DFT results

Hf2Ti4SiGeO16 [Immm]
functional: LAK
remark: doubtful: it includes the strain energy of another functional's geometry
energy of mixing from HfTi2GeO8 and HfTi2SiO8 in the Cmmm structure: 2.143 meV/atom